Computed values

With r²SCAN, we obtain for the yttrium nickel telluride Y2Ni2Te (space group P-6m2, hexagonal) a bulk modulus of 83 GPa.
With MACE-MPA-0 (machine-learned potential), we obtain for the lanthanum copper oxide LaCu2O4 (space group I41/a, tetragonal) a volume of 12.3 Å³/atom.
Calculations on WO3 (space group P4/nmm) with r²SCAN yield an electron density of states mass of 1.5 m_e, an effective density of conduction states at 300 K of 4.4e+19 per cm³, a distance to the next conduction band of 0.97 eV, a hole mass of 1.6 m_e, a hole density of states mass of 4.7 m_e and an effective density of valence states at 300 K of 2.5e+20 per cm³.
With r2SCAN+rVV10, we obtain for γ-Li3PO4(100) on a wurtz-stannite Cu2CdSiS4(110) substrate a work of separation of 0.376 J/m², a shortest distance across of 2.34 Å and an interface dipole of -0.658 eV.
Calculations on CsLi2I3 (space group Pnma) (temperature: 300) with Boltzmann equation in PET-MAD, on a structure that the potential relaxed and DFT didn't yield a mean width of the phonons, as a share of their frequency, at 300 K by the Boltzmann equation in a learned potential of 15.97 %.
With GGA-PBEsol, we obtain for the hafnium zirconium sulfide Hf2ZrS6 (space group Cm, monoclinic) a lowest optical phonon at the zone centre (negative if imaginary) of 57.08 cm⁻¹.
Calculations on Al substituting for Si in Cu2SiSe3 (space group Cc, monoclinic) with r2SCAN with HSE06 band edges yield a transition level above valence band (0/-1) of 0.05 eV and a transition level below conduction band (0/-1) of 1.35 eV.
Calculations on orthorhombic MnSmO3 with r2SCAN+U yield a site moments without 4f moments (Mn) of 3.35 μB.
Calculations on C2H3BF4LiN (space group P21/c) with r2SCAN+rVV10 yield a mean on site force constant (Li) of 77 N/m, a mean on site force constant (B) of 604 N/m, a mean on site force constant (C) of 879 N/m, a mean on site force constant (N) of 693 N/m, a mean on site force constant (H) of 226 N/m and a mean on site force constant (F) of 226 N/m.
With r2SCAN+rVV10, we obtain for C22H16N2 (space group P-1, triclinic) a bulk over shear modulus of 2.40, a longitudinal sound speed of 4.08 km/s, a transverse sound speed of 2.11 km/s, a mean sound speed of 2.36 km/s, a Debye temperature of 328 K and a minimum lattice thermal conductivity of 1.0 W/(m K).
Calculations on the barium aluminum fluoride Ba5Al3F19 (space group I4/m, tetragonal) with r²SCAN yield a mean Bader charge (Ba) of 1.75 e, a mean Bader charge (Al) of 2.64 e and a mean Bader charge (F) of -0.88 e.
With r²SCAN, we obtain for the Ba-Au-Zn-Bi compound Ba2Au6ZnBi (space group C2/m, monoclinic) a mean Bader basin volume (Ba) of 27.9 Å³, a mean Bader basin volume (Au) of 26.7 Å³, a mean Bader basin volume (Zn) of 15.0 Å³ and a mean Bader basin volume (Bi) of 31.5 Å³.
With r²SCAN, we obtain for Pt2Si (space group I4/mmm) a mean on site force constant (Pt) of 207 N/m and a mean on site force constant (Si) of 180 N/m.
With r²SCAN, we obtain for the Ti-Ni-Ru compound Ti8Ni3Ru (space group P4/mmm, tetragonal) (remark: metallic, and in good metals electrons carry most of the heat) a bulk over shear modulus of 2.19, a longitudinal sound speed of 6.36 km/s, a transverse sound speed of 3.39 km/s, a mean sound speed of 3.79 km/s, a Debye temperature of 461 K and a minimum lattice thermal conductivity of 1.2 W/(m K).
With r2SCAN+rVV10, we obtain for the barium indium telluride BaIn4Te7 (space group Pmn21, orthorhombic) an electron density of states mass of 0.78 m_e, an effective density of conduction states at 300 K of 1.7e+19 per cm³, a distance to the next conduction band of 0.17 eV, a hole mass of 0.76 m_e, a hole density of states mass of 1.6 m_e and an effective density of valence states at 300 K of 5e+19 per cm³.
With r2SCAN+rVV10, we obtain for amorphous Ti85Te15 oxide (remark: a learned potential made the glass; this method failed its lab check; its conductivities tend to be low) a Allen-Feldman thermal conductivity at 300 K of 1.02 W/(m K) and a thermal diffusivity at 300 K of 0.407 mm²/s.
Calculations on melt-quenched amorphous 48.1In2O3·26.7WO3·16.3GeO2·8.9SiO2 with r2SCAN+rVV10 (remark: a learned potential made the glass) yield a mean Born charge (Ge) of 3.55 e, a mean Born charge (In) of 3.38 e, a mean Born charge (O) of -2.01 e, a mean Born charge (Si) of 3.32 e and a mean Born charge (W) of 5.21 e.
Calculations on Bi3(Se2O5)(SeO3)3F (space group P21) with r²SCAN (remark: signs depend on the cell's orientation) yield an ions' part of the Pockels coefficient (r22) of 1.91 pm/V, an ions' part of the Pockels coefficient (r61) of 1.37 pm/V, an ions' part of the Pockels coefficient (r52) of 0.78 pm/V, an ions' part of the Pockels coefficient (r12) of 0.46 pm/V, an ions' part of the Pockels coefficient (r32) of -0.83 pm/V and an ions' part of the Pockels coefficient (r43) of -0.48 pm/V.
With r²SCAN, we obtain for ZrAsO4F (space group C2/m, monoclinic) a nearest neighbours (As–O) of 1.65 Å, a nearest neighbours (Zr–O) of 2.06 Å and a nearest neighbours (Zr–F) of 2.09 Å.
Calculations on Cu3Te2O6Cl2 (space group C2/m, monoclinic) with r²SCAN yield a Neel temperature of 68 K, a mean field temperature of 227 K, a Curie Weiss temperature of -198 K, a fastest magnon speed of 24 km/s and a slowest magnon speed of 4.2 km/s.
Calculations on the potassium sodium hafnium sulfide KNaHfS3 (space group C2/m, monoclinic) with r²SCAN yield an electron mass (at 5° from the normal to the bc plane) of 0.64 m_e, an electron mass (at 5° from c) of 1.1 m_e and an electron mass (along b) of 1.8 m_e.
With PET-MAD-S 1.6 (machine-learned potential), we obtain for AlGa2N2As (space group P3m1, trigonal) a bulk modulus of 132 GPa.
Calculations on TiSnZrS6 (space group P-31c) with MS-PBEl yield a theoretical band gap of 0.60 eV.
With r²SCAN, we obtain for the calcium indium silicide Ca2InSi2 (space group Cmmm, orthorhombic) a width of hyperbolic range of 0.00 eV and a mean interband ε2 from 800 to 2500 nm of 15.
Calculations on AlLi4CsAs2S (space group Cmce, orthorhombic) with r2SCAN+rVV10 yield a density of 3.34 g/cm³, an energy above competing phases of 12 meV/atom and a cohesive energy of 3.26 eV/atom.
With r2SCAN with HSE06 band edges, we obtain for antisite N on the Al sublattice in ordered Ga0.25Al0.75N (space group Cm, monoclinic) (site 2a at 0.5 0 0.5) (remark: further charges may be stable) an emission width at 300 K (electron capture at charge +1) of 0.59 eV.
Calculations on the Ba-Pd-Cd-Ga compound BaPdCdGa (space group R3m, rhombohedral) (+2% uniaxial strain along [0001]) with PET-OMAD-S (machine-learned potential) yield a lowest optical phonon at the zone centre (negative if imaginary) of 61.71 cm⁻¹.
With r2SCAN, against HSE06's band edges, we obtain for Ru at an interstitial site in AlLaSrGeO6 (space group P4/nmm, tetragonal) a defect's donor level, below the conduction-band bottom of 2.39 eV and a defect's deepest level, from the nearer band edge of 2.39 eV.
Calculations on MgHgSe2 (space group Pmn21) with r2SCAN+rVV10 yield a field gradient Vzz (Mg) of -0.169 ×10²¹ V/m², a field gradient's asymmetry (Mg) of 0.98, a quadrupole coupling size (Mg) of 0.815 MHz and a highest NQR line (Mg) of 0.216 MHz.
With r2SCAN+rVV10, we obtain for Ta5S8 (space group C2/m) a density of 8.26 g/cm³, an energy above competing phases of 35 meV/atom, a cohesive energy of 6.32 eV/atom and a states at Fermi level of 0.19 per eV per atom.
With r²SCAN, we obtain for the Sr-Pd-Ga-Al compound SrPd4Ga2Al (space group R-3m, rhombohedral) an absorption of a small sphere in water (400 to 700 nm) of 35 μm²/μm³ and an absorption of a small sphere in water (700 to 1350 nm) of 3.6 μm²/μm³.
Calculations on As2S2Se (space group R3m, rhombohedral) (on the lattice of Sb2S2Se) with r2SCAN+D3(BJ) yield a mean electron effective mass of 0.19 m_e.